{"formula": "PbLa4I5", "sg": "C2/m, #12", "xc": "r²SCAN+rVV10", "volume [Å³/atom]": 40}
{"formula": "LiSrVO4", "sg": "Fdd2, #43", "xc": "DFT-r2SCAN", "volume [Å³/atom]": 13}
{"formula": "KNa2PO4", "sg": "P21/m", "xc": "DFT-r2SCAN", "electronic permittivity": 2.31}
{"formula": "CdPbSnSe3", "sg": "P3m1, #156", "xc": "PET-OMAD-S (machine-learned potential)", "lowest optical phonon at the zone centre (negative if imaginary) [cm⁻¹]": 51.56}
{"formula": "W3Re2B4C3", "sg": "P3m1", "xc": "DFT-r2SCAN", "reflectance at 58.4 nm by TDDFT [%]": 43.8, "reflectance at 30.4 nm by TDDFT [%]": 0.54, "depth of absorption at 58.4 nm by TDDFT [nm]": 5.0, "depth of absorption at 30.4 nm by TDDFT [nm]": 26.0}
{"formula": "Te4IBr", "sg": "C2/m", "xc": "rev-vdW-DF2", "density [g/cm³]": 5.70, "energy above competing phases [meV/atom]": -3}
{"formula": "LiCaVO4", "sg": "Imma", "xc": "DFT-r2SCAN", "formation energy [eV/atom]": -2.8}
{"formula": "KAgSe", "sg": "P6_3/mmc, #194", "xc": "HSEsol", "computed band gap [eV]": 1.0}